At the r2SCAN+rVV10 level, ordered RaTe0.25Se0.75 (space group No. 47) shows a mean Bader charge on radium atoms of 1.46 e, a mean Bader charge on tellurium atoms of -1.42 e and a mean Bader charge on selenium atoms of -1.48 e. According to DFT-PBEsol, HgCu2GeTe2SSe (space group No. 8) (-2.4% axial strain in the [001] direction) has a density of states within about 0.2 eV of the Fermi energy of 0.090 states/eV per atom, an E_strained − E_unstrained of 2.838 meV atom⁻¹ and a uniaxial stress σ (positive in tension) of -1.519 GPa. At the the study of a defect (r2SCAN, against HSE06's band edges) level, H at an interstitial site (H_{i}) in Be4PoTe3 (space group No. 215) shows a formation energy of the defect with the Fermi level at mid-gap, under growth conditions that favour it of 1.83 eV. According to r2SCAN + SOC, hole carriers in zinc-blende CdS has a S (900 K, doping 1e+18 cm⁻³) of 750 μV K⁻¹, a S (900 K, doping 1e+19 cm⁻³) of 552 μV K⁻¹, a S (900 K, doping 1e+20 cm⁻³) of 355 μV K⁻¹ and a S (900 K, doping 1e+21 cm⁻³) of 170 μV K⁻¹. At the r2SCAN+rVV10 level, PtK2Br4 (space group No. 123) (300 K) shows a lattice contribution to the thermal conductivity along a within one grain of size 100 nm of 0.61 W/m·K, a single-grain lattice thermal conductivity κl (b axis, 100 nm grain) of 0.61 W/m·K and a grain-interior phonon thermal conductivity parallel to c at 100 nm grain size of 0.47 W/m·K. At the hybrid DFT (HSE06) level, hole carriers in MgTb2Ge2 (space group No. 127) shows a S (600 K, doping 1e+18 cm⁻³) of 4 μV K⁻¹, a S (600 K, doping 1e+19 cm⁻³) of 4 μV K⁻¹, a S (600 K, doping 1e+20 cm⁻³) of 4 μV K⁻¹ and a S (600 K, doping 1e+21 cm⁻³) of 2 μV K⁻¹. At the DFT (r2SCAN) level, ZnNaP (space group No. 129) shows an electron occupation of the 3d subshell per zinc atom of 10, a Zn 3d-band center vs. VBM (occupied states) of -7.35 eV, an electron occupation of the 3p subshell per phosphorus atom of 4.7 and a P 3p-band center vs. VBM (occupied states) of -2.58 eV. At the HSE06 + SOC level, holes in As2Se2S (space group C2/m) shows a largest ratio of power factor to scattering time at 300 K of 11 ×10¹⁰ W/(m K² s), a largest ratio of power factor to scattering time at 600 K of 26 ×10¹⁰ W/(m K² s) and a largest ratio of power factor to scattering time at 900 K of 38 ×10¹⁰ W/(m K² s). At the r2SCAN+U and HSE06 level, Ba3FeSbO7 (space group I4mm) shows a maximum thickness-shear-mode (TSM) coupling coefficient k² of 2.9 %, a maximum clamped-film piezoelectric constant e31,f of 0.40 C/m2 and a highest figure of merit for piezoelectric energy harvesting of 1.2 GPa. According to hybrid DFT (HSE06), AlAu2Ti (space group No. 123) has a calculated VBM–CBM gap of 0.0 eV. According to hybrid DFT (HSE06), GdKSe4 (space group No. 125) has a calculated VBM–CBM gap of 1.3 eV. At the DFT (r2SCAN) level, LaBaSi (space group No. 62) shows a formation enthalpy of -0.5 eV/atom. According to phonons alone in r2SCAN, at 300 K, 211 MAX phase AlTi2C has a r2SCAN electron mean free path at 300 K of 15.7 nm. At the r2SCAN+rVV10 level, amorphous Sn44In36W20 oxide (remark: a learned potential made the glass) shows a harmonic cV at 500 K of 0.411 J g⁻¹ K⁻¹ and a harmonic cV at 600 K of 0.425 J g⁻¹ K⁻¹. At the DFT-PBEsol level, Sc2CuO (space group No. 160) ((0001) in-plane biaxial strain of -3%) (remark: without LO-TO splitting) shows a highest phonon wavenumber at q = 0 (without LO–TO splitting) of 418 cm⁻¹. At the MS-B86bl level, AlGa5InP7 (space group No. 160) shows a calculated minimum direct energy gap of 1.563 eV.